Calculated properties

Formula, Symmetry, Functional, Calculated E_gap [eV]
orthorhombic Mg14CrVO16, No. 47, r²SCAN+U, 1.20